Calculated properties

1. InAlB2N4 [Pmm2], neutral B vacancy, 32-atom cell, from the pure elements: MACE-MPA-0+D3(BJ) (machine-learned potential) E_form 2.5 eV
2. In₃Cu₄ScO₈ [P2/m, no. 10], neutral antisite Sc on the Cu sublattice (Sc_Cu) (site 2 of 2), 32-atom cell, from the pure elements: r2SCAN+D3(BJ)-ATM (remark: doubtful: it includes the strain energy of another functional's geometry) E_form -1.5 eV
3. SnSi₃C₂Ge₂ [Pm, no. 6], neutral vacancy on the Si sublattice (V_Si) (site 5 of 6), 32-atom cell, from the pure elements: DFT (LDA) (remark: doubtful: it includes the strain energy of another functional's geometry) E_form 2.8 eV
4. Sn₃WS₅Se₃ [Cm, no. 8], neutral antisite W on the Se sublattice (W_Se) (site 2 of 3), 24-atom cell, from the pure elements: DFT-r2SCAN E_form 3.9 eV
5. Pb2ZrTiO6 [I4mm], neutral Pb vacancy, Pb-rich: DFT-r2SCAN E_form 4.3 eV
6. SnCuZr [P31m, no. 157], neutral antisite Cu on the Sn sublattice (Cu_Sn) (3-fold site), 27-atom cell, from the pure elements: DFT-r2SCAN E_form 0.9 eV
7. NiPt₉Ta₂ [P4/mmm, no. 123], neutral antisite Pt on the Ta sublattice (Pt_Ta), 24-atom cell, from the pure elements: DFT-PBEsol E_form 3.0 eV
8. NbNi2Sn [Fm-3m], neutral Ni vacancy, 32-atom cell, from the pure elements: AM05 (remark: doubtful: it includes the strain energy of another functional's geometry) E_form 0.7 eV
9. Al₆AgNiRu₂ [Amm2, no. 38], neutral antisite Ni on the Ru sublattice (Ni_Ru) (next to 9 Al, 1 Ni and 4 Ru), 30-atom cell, from the pure elements: DFT-PBEsol E_form 1.0 eV
10. Nb₇TaAs₃P₅ [C2, no. 5], neutral vacancy on the As sublattice (V_As) (next to 4 Nb and 2 Ta), 32-atom cell, from the pure elements: DFT-r2SCAN E_form 4.0 eV
11. ZrPt3Se5Te3 [P3m1], neutral Se vacancy (site 1 of 5), 36-atom cell, from the pure elements: DFT-HSE06 (remark: doubtful: it includes the strain energy of another functional's geometry) E_form 1.8 eV
12. NiMg₂O₃ [C2/m, no. 12], neutral vacancy on the O sublattice (V_O), O-rich: r2SCAN+U E_form 6.3 eV
13. Rh₂Ac₅O₁₂ [C2/m, no. 12], neutral vacancy on the O sublattice (V_O), O-rich: DFT-r2SCAN E_form 2.5 eV
14. Ir₂K₆O₉ [P2₁/c, no. 14], neutral vacancy on the O sublattice (V_O), O-rich: DFT-r2SCAN E_form 1.1 eV
15. PaBiK₂O₆ [P4/mmm, no. 123], neutral vacancy on the O sublattice (V_O), O-rich: DFT-r2SCAN E_form 1.6 eV
16. GaBaSbF [P4/nmm, no. 129], neutral N interstitial (Nᵢ), 32-atom cell, from the pure elements: GAM (remark: doubtful: it includes the strain energy of another functional's geometry) E_form 1.2 eV
17. PtBiSb [P213], neutral Sb-on-Bi antisite, 24-atom cell, from the pure elements: DFT-PBEsol E_form -0.3 eV
18. ZrTa2Al4 [I4/mmm], neutral Zr-on-Al antisite, 28-atom cell, from the pure elements: DFT-r2SCAN E_form 1.9 eV
19. Cu4TiS4 [I-42m], neutral Ti vacancy, Ti-rich: DFT-r2SCAN E_form 5.0 eV
20. Al₄Cu₃AgTi₄ [Amm2, no. 38], neutral vacancy on the Cu sublattice (V_Cu) (site 2 of 2), 36-atom cell, from the pure elements: PET-OMat-S (machine-learned potential) E_form 1.4 eV
21. BaLa2In2O7 [P42/mnm], neutral In vacancy, In-rich: DFT-r2SCAN E_form 8.1 eV
22. 1T-lithium vanadium disulfide, neutral vacancy on the vanadium sublattice (v_V), V-rich: DFT-r2SCAN E_form 4.1 eV
23. AlInBaTe₄ [P4/nbm, no. 125], neutral vacancy on the Ba sublattice (V_Ba), Ba-rich: r2SCAN+rVV10 E_form 6.8 eV
24. LaScSi [I4/mmm], neutral Sc vacancy, Sc-rich: DFT-r2SCAN E_form 1.6 eV